Calculated properties

At the DFT-PBEsol level, B2AsSb in R3m shows a unit cell volume (hexagonal axes) of 189.5 Å³ and a number of atoms in the cell of 12.

At the DFT (r2SCAN) level, Mg$_3$SeTe$_2$ in Immm shows a unit cell volume (Z = 2) of 292.5 Å³.

According to PET-OMat (a learned potential that was trained on PBE), at its own relaxed structure and not DFT's, Cu$_2$InMn in Fm$\bar{3}$m has a unit cell volume (16 atoms) of 236.3 Å³ and a volume per atom of 14.77 Å³.

According to DFT-PBE, B2 PtZr has a unit cell volume (Z = 1) of 37.74 Å³.

At the SevenNet-0 (machine-learned potential) level, WHfSi2 in Pmc21 shows a unit cell volume (Z = 2) of 125.5 Å³ and a volume per atom of 15.69 Å³.

According to DFT (LDA), Hf$_3$O$_8$Ti in Pmm2 has a unit cell volume of 123.3 Å³ and a number of formula units Z of 1.

At the DFT (r2SCAN) level, CsH$_2$IS in Pmma shows a unit cell volume (Z = 2) of 352.8 Å³.

At the r²SCAN+rVV10 level, Zr2SiSe6 in P21/c shows a unit cell volume of 1870 Å³ and a number of formula units Z of 8.

At the DFT (r2SCAN) level, InTi$_3$ in I4/mmm shows a unit cell volume (8 atoms) of 144.0 Å³ and a volume per atom of 18.00 Å³.

At the r²SCAN+rVV10 level, BaCu$_2$S$_4$Si in I222 shows a unit cell volume (Z = 2) of 347.8 Å³ and a volume per atom of 21.74 Å³.

According to hybrid DFT (HSE06), hafnium in Im$\bar{3}$m has a unit cell volume (2 atoms) of 45.46 Å³.

According to BEEF-vdW, Cu$_2$In$_4$PSbTe$_4$ in C222 has a unit cell volume (24 atoms) of 768.9 Å³.

According to r²SCAN+rVV10, FeS$_6$Ta$_3$ in P6$_3$22 has a unit cell volume (20 atoms) of 349.0 Å³.

At the hybrid DFT (HSE06) level, Ag$_3$Bi$_2$NaO$_6$ in C2 shows a unit cell volume of 402.0 Å³ and a number of atoms in the cell of 24.

According to r²SCAN+U, Cl$_6$Cs$_2$TiV in P$\bar{3}$m1 has a unit cell volume of 288.3 Å³, a number of formula units Z of 1 and a volume per atom of 28.83 Å³.

At the DFT (r2SCAN) level, YGe2 in C2/m shows a unit cell volume (12 atoms) of 262.5 Å³.